We ran r²SCAN+rVV10 on MoO2F [P4/mmm] and found that its magnetization M is 0.00 μB per atom.